First-principles data

Cs2FeBrF6 [I4/mmm] (no spin) was studied in rSCAN (remark: doubtful: it includes the strain energy of another functional's geometry), where its energy relative to the ferromagnetic start equals 2441 meV per Fe atom.